r²SCAN+U gives Sr2La2CoFeO8 (Pm) a nearest-neighbour bond length d(Co–O) of 1.89 Å, a nearest-neighbour bond length d(Fe–O) of 1.92 Å, a nearest-neighbour bond length d(La–O) of 2.31 Å and a nearest-neighbour bond length d(Sr–O) of 2.42 Å. r2SCAN predicts that monoclinic TlCaF5 (No. 15) has a nearest-neighbour bond length d(Tl–F) of 2.07 Å and a nearest-neighbour bond length d(Ca–F) of 2.20 Å. r²SCAN+rVV10 predicts that rhombohedral FrAcS2 (No. 166) has a nearest-neighbour bond length d(Ac–S) of 3.01 Å and a nearest-neighbour bond length d(Fr–S) of 3.62 Å. r²SCAN+rVV10 predicts that monoclinic copper(II) hydroxyfluoride (No. 14) has a nearest-neighbour bond length d(O–H) of 0.99 Å, a nearest-neighbour bond length d(H–F) of 1.57 Å and a nearest-neighbour bond length d(Cu–F) of 1.93 Å. r2SCAN predicts that monoclinic KNa5H6 (No. 12) has a nearest-neighbour bond length d(Na–H) of 2.31 Å and a nearest-neighbour bond length d(K–H) of 2.62 Å. r2SCAN gives trigonal BaAgAu2Ga2 (No. 164) a nearest-neighbour bond length d(Au–Ga) of 2.60 Å, a nearest-neighbour bond length d(Ag–Ga) of 2.94 Å and a nearest-neighbour bond length d(Ba–Au) of 3.57 Å. r²SCAN+rVV10 gives triclinic C6H8ClN3O5 (No. 2) a nearest-neighbour bond length d(H–O) of 0.97 Å, a nearest-neighbour bond length d(H–N) of 1.02 Å, a nearest-neighbour bond length d(C–H) of 1.08 Å, a first-neighbor distance r(N–N) of 1.31 Å, a nearest-neighbour bond length d(C–N) of 1.36 Å and a nearest-neighbour bond length d(O–Cl) of 1.44 Å. r²SCAN+rVV10 predicts that tetragonal RaBrF (No. 129) has a nearest-neighbour bond length d(Ra–F) of 2.73 Å and a nearest-neighbour bond length d(Ra–Br) of 3.46 Å. r²SCAN+rVV10 predicts that orthorhombic zirconium tritelluride (No. 63) has a first-neighbor distance r(Te–Te) of 2.82 Å and a nearest-neighbour bond length d(Zr–Te) of 2.96 Å. r2SCAN gives monoclinic calcium metavanadate (No. 15) a nearest-neighbour bond length d(V–O) of 1.64 Å and a nearest-neighbour bond length d(Ca–O) of 2.29 Å. r2SCAN gives monoclinic Ba2Ir3O10 (No. 12) a nearest-neighbour bond length d(Ir–O) of 1.81 Å and a nearest-neighbour bond length d(Ba–O) of 2.65 Å. r2SCAN gives Co2Al (Cmcm) a first-neighbor distance r(Co–Co) of 2.41 Å and a nearest-neighbour bond length d(Co–Al) of 2.45 Å. r2SCAN gives tetragonal VRh2Au2 (No. 139) a nearest-neighbour bond length d(V–Rh) of 2.57 Å and a first-neighbor distance r(Au–Au) of 2.80 Å. r2SCAN gives Ti6PdGaN2 (Fm-3m) a nearest-neighbour bond length d(Ti–N) of 2.05 Å, a nearest-neighbour bond length d(Ti–Ga) of 2.89 Å and a nearest-neighbour bond length d(Ti–Pd) of 2.89 Å. r²SCAN+rVV10 gives cubic Rb2KAlCl6 (No. 225) a nearest-neighbour bond length d(Al–Cl) of 2.32 Å, a nearest-neighbour bond length d(K–Cl) of 2.89 Å and a nearest-neighbour bond length d(Rb–Cl) of 3.70 Å. r²SCAN+rVV10 gives tetragonal gallium bismide (No. 129) a nearest-neighbour bond length d(Ga–Bi) of 2.87 Å. r²SCAN+rVV10 gives tetragonal Tl2SeBr4Cl2 (No. 139) a nearest-neighbour bond length d(Se–Cl) of 2.40 Å, a nearest-neighbour bond length d(Se–Br) of 2.57 Å and a nearest-neighbour bond length d(Tl–Br) of 3.56 Å. r2SCAN predicts that rhombohedral LiPuS2 (No. 166) has a nearest-neighbour bond length d(Li–S) of 2.78 Å and a nearest-neighbour bond length d(Pu–S) of 2.79 Å. r²SCAN+rVV10 predicts that tetragonal Fr2AmCl6 (No. 139) has a nearest-neighbour bond length d(Am–Cl) of 2.58 Å and a nearest-neighbour bond length d(Fr–Cl) of 3.73 Å. r2SCAN predicts that tetragonal Ni9InSn2 (No. 123) has a first-neighbor distance r(Ni–Ni) of 2.60 Å, a nearest-neighbour bond length d(Ni–Sn) of 2.60 Å and a nearest-neighbour bond length d(Ni–In) of 2.61 Å. r²SCAN+rVV10 predicts that C14H9F3N3 (P-1) has a nearest-neighbour bond length d(C–H) of 1.08 Å, a nearest-neighbour bond length d(C–N) of 1.32 Å, a nearest-neighbour bond length d(C–F) of 1.33 Å and a first-neighbor distance r(N–N) of 1.36 Å. r2SCAN gives Sr4PdGa3 (Pmm2) a nearest-neighbour bond length d(Pd–Ga) of 2.53 Å, a first-neighbor distance r(Ga–Ga) of 2.61 Å, a nearest-neighbour bond length d(Sr–Pd) of 3.25 Å and a nearest-neighbour bond length d(Sr–Ga) of 3.26 Å. r2SCAN predicts that Zr2O3 (Pnma) has a nearest-neighbour bond length d(Zr–O) of 2.14 Å. r²SCAN+U predicts that trigonal CsMnPuF6 (No. 149) has a nearest-neighbour bond length d(Mn–F) of 2.13 Å, a nearest-neighbour bond length d(Pu–F) of 2.30 Å and a nearest-neighbour bond length d(Cs–F) of 3.04 Å.